| Compound | Symmetry | Method | Remark | Result |
|---|---|---|---|---|
| ZrTiSe₂S₄ | #6 | r2SCAN+D3(BJ) | - | volume of the unit cell 164.9 Å³; number of formula units Z 1 |
| Fe₂CoGe | #123 | GGA-PBEsol | - | unit cell volume 45.23 Å³; number of formula units Z 1; volume per atom 11.31 Å³ |
| VNbN₂ | #156 | CHGNet 0.3.0 (machine-learned potential) | doubtful: it relaxed to a cell whose proportions differ from the given one's by over 8% | unit cell volume 48.51 Å³; number of formula units Z 1; volume per atom 12.13 Å³ |
| K₂ZrO₂S | #63 | r²SCAN | - | volume of the unit cell (Z = 4) 522.0 Å³ |
| TlCdFBr₂ | #11 | vdW-DF3-opt1 | - | cell volume 264.0 Å³; number of formula units Z 2 |
| Mg₄In₅Sn | #123 | r²SCAN | - | cell volume V (Z = 1) 235.6 Å³ |
| CuOsO₃ | #167 | SevenNet-0 (machine-learned potential) | - | unit-cell volume (hexagonal axes) 319.6 Å³; number of formula units Z 6 |
| W3Mo2Ru3 | Pm | r²SCAN | - | volume of the unit cell (Z = 1) 121.0 Å³; volume per atom 15.13 Å³ |
| orthorhombic potassium thioantimonate | - | r2SCANh | - | unit cell volume (Z = 4) 940.2 Å³; volume per atom 29.38 Å³ |
| Cu4Al4TeS7 | Pm | SCAN | - | cell volume V 307.0 Å³; number of atoms in the cell 16 |
| tantalum carbide (TaC) | #166 | LDA | - | unit cell volume (hexagonal axes, Z = 6) 157.7 Å³; volume per atom 13.14 Å³ |
| LaRu₂Al₂B | #123 | r²SCAN | - | unit-cell volume 100.8 Å³; number of atoms in the cell 6 |
| Co₂Ni₂AsP | #74 | vdW-DF2 | - | unit cell volume 313.5 Å³; number of formula units Z 4 |
| alpha-MnS | Fm-3m | SevenNet-l3i5 (machine-learned potential) | not the ground state | unit cell volume 134.2 Å³; number of atoms in the cell 8; volume per atom 16.78 Å³ |
| Ni₂CuTi₅ | #44 | HSE03 | - | conventional cell volume (16 atoms) 229.5 Å³ |
| CuAu-type NiPt | - | SCAN | - | conventional cell volume 25.48 Å³; number of formula units Z 1 |
| ScCoH₆ | #12 | r²SCAN | - | unit cell volume (32 atoms) 208.3 Å³ |
| CaMgTi₄O₈ | #38 | GGA-PBEsol | - | cell volume (Z = 2) 282.2 Å³ |
| PbTe23S12O84 | P1 | r2SCAN+rVV10 | - | cell volume (Z = 1) 1726 Å³ |
| Ca₃CoC₄ | #12 | HSE | - | volume of the unit cell 245.4 Å³; number of atoms in the cell 16 |
| AgY | Pm-3m | GGA-PBEsol | - | cell volume 46.00 Å³; number of formula units Z 1; volume per atom 23.00 Å³ |
| BaMnP | P4/nmm | HSEsol | doubtful: it relaxed to a cell whose proportions differ from the given one's by over 8% | unit cell volume 168.2 Å³; number of atoms in the cell 6 |
| scotlandite (lead sulfite) | - | LDA | - | unit cell volume 137.2 Å³; number of atoms in the cell 10; volume per atom 13.72 Å³ |
| Er₉W₄Mn | #194 | GGA-PBE | - | unit cell volume (28 atoms) 672.8 Å³ |